Compound & Symmetry & Case & Theory & Remark & Result & expt. \\
\hline
CsK2AsO4 & I-42m, tetragonal & -0.5% axial strain in the [110] direction & Hartree-Fock & - & theoretical lowest direct band-gap energy E_dir 13.32 eV & - \\
tetragonal tantalum phosphide (101) on a cubic rubidium calcium fluoride (100) substrate & - & - & r2SCAN+rVV10 & this method failed a lab check: work of separation & work of separation (WoS) 0.81 J/m² & - \\
CaCu(SeO3)2 & C2/c, monoclinic & at T = 300 K & r2SCAN & - & median free path ℓ of the phonons that carry heat 14 nm; median heat-carrier speed 2.3 km s⁻¹; τ_median of heat-conducting phonons 5.8 ps & - \\
Ti3TaSe8 & R-3m, rhombohedral & - & r2SCAN+rVV10 & - & average volume of titanium atoms by Bader partitioning 9.6 Å3; average volume of tantalum atoms by Bader partitioning 13.2 Å3; average volume of selenium atoms by Bader partitioning 28.8 Å3 & - \\
ZrPdIn & P-62m & - & r2SCAN & - & imaginary part of the interband dielectric function at 0.5 eV 18; imaginary part of the interband dielectric function at 0.75 eV 34; imaginary part of the interband dielectric function at 1 eV 28; imaginary part of the interband dielectric function at 1.25 eV 26; imaginary part of the interband dielectric function at 1.5 eV 28; imaginary part of the interband dielectric function at 2 eV 30 & - \\
YScCF2 & P3m1, trigonal & at T = 300 K & r2SCAN & - & phonon frequency below which 50% of the heat is carried 89 cm⁻¹; phonon frequency below which 90% of the heat is carried 281 cm⁻¹ & - \\
Sc6SiBi2 & P-62m, hexagonal & - & r2SCAN & - & ρλ figure of merit along the worst transport axis 43.2 ×10⁻¹⁶ Ω m²; degree of transport spin polarisation -5 % & - \\
Pd12Pt6Sn & R-3, rhombohedral & - & r2SCAN & - & Pt magnetic moment 0.30 Bohr magnetons & - \\
In3AsS3 & Cm, monoclinic & - & r2SCAN+rVV10 & - & lattice contribution to the thermal conductivity at 300 K, maximized over direction (Boltzmann equation, r2SCAN functional) 3.80 W/m-K; κL/κL,bulk for 50 nm grains at 300 K (r2SCAN+vdW) 61 % & - \\
Fe4CoAl5 & P4/mmm, tetragonal & - & r2SCAN & doubtful: it includes the strain energy of another functional's geometry & E_f -0.23 eV per atom & - \\
Ni6GeSb & Pmm2, orthorhombic & Mössbauer signal from 121Sb nuclei & r2SCAN & - & Sb Mössbauer shift δ (w.r.t. InSb) 3.82 mm/s; e²qQ for Sb -0.52 mm/s; EFG tensor eigenvalue Vzz for Sb 1.18 ×10²¹ V/m²; (Vxx − Vyy)/Vzz at the Sb site 0.65 & - \\
Ni2Ge & P63/mmc & - & PET-OMat-S (machine-learned potential) & - & lowest optical phonon frequency at Γ (imaginary shown as negative) 91.49 cm⁻¹ & - \\
Ca2MgZnAs2I2 & P3m1, trigonal & - & HSE06 & - & net magnetic moment μ 0.00 Bohr magnetons per atom & - \\
Sc3Fe & Immm, orthorhombic & - & r2SCAN & - & largest sphere-integrated spin magnetic moment 2.03 Bohr magnetons & - \\
La8NiCu2 & C2/m & - & r2SCAN & metallic, and in good metals electrons carry most of the heat & K/G 3.54; P-wave velocity VP 2.83 km s⁻¹; transverse sound velocity 1.28 km s⁻¹; average acoustic velocity 1.44 km s⁻¹; TD 140 K; minimum lattice thermal conductivity 0.32 W/m-K & - \\
CuMgScSe3 & Cmcm, orthorhombic & - & r2SCAN & - & theoretical band-gap energy 0.90 eV & - \\
Cr(Se2O5)(HSeO3) & P21/c, monoclinic & - & r2SCAN+U & - & mean Bader effective charge QB of Cr 1.94 e; mean Bader effective charge QB of H 0.65 e; mean Bader effective charge QB of Se 2.12 e; mean Bader effective charge QB of O -1.12 e & - \\
Hf2Co4P3 & P-62m, hexagonal & - & r2SCAN & - & magnetization 0.054 T; degree of spin polarisation at the Fermi energy 87 % & - \\
Rb3CeHo2S6 & C2/m, monoclinic & - & r2SCAN+rVV10 & 4f levels left out & E above hull 6 meV atom⁻¹; volumetric mass density 4.61 g/cm^3; net moment μ_net not counting the holmium 4f electrons 1 μB per formula unit & - \\
CuCo2S4 & Fd-3m & - & r2SCAN & - & elastic shear modulus 47.2 GPa; Young's modulus E 126 GPa; Poisson's ratio σ 0.33; volumetric mass density 4.91 g/cm^3; B 124 GPa; Ranganathan–Ostoja-Starzewski anisotropy index 0.05 & density 4.83 g/cm³ (carrollite, calculated from X-ray cell) \\
AuIrS2 & P63/mmc & - & r2SCAN & - & ν of the strongest IR band 409 cm⁻¹; IR intensity of the most intense mode 10.8 km/mol; total intensity of the IR-active modes 24.7 km/mol; highest infrared-active longitudinal optical mode frequency 410 cm⁻¹ & - \\
RbK2RhCl6 & Pmmn & - & r2SCAN+rVV10 & - & Cl 3p orbital occupancy per atom 5.6; occupied Cl 3p band centre relative to the VBM -2.30 eV & - \\
LaPt5Si2 & Immm & - & r2SCAN & - & ρλ figure of merit along the worst transport axis 24.4 ×10⁻¹⁶ Ω m² & - \\
Zr5Ga2Ge & I4/mcm, tetragonal & - & r2SCAN & - & orbital-resolved DOS at EF for Zr 4d (eV⁻¹ per Zr atom) 0.92; orbital-resolved DOS at EF for Ga 4s (eV⁻¹ per Ga atom) 0.019; orbital-resolved DOS at EF for Ga 4p (eV⁻¹ per Ga atom) 0.18; orbital-resolved DOS at EF for Ge 4s (eV⁻¹ per Ge atom) 0.011; orbital-resolved DOS at EF for Ge 4p (eV⁻¹ per Ge atom) 0.087 & - \\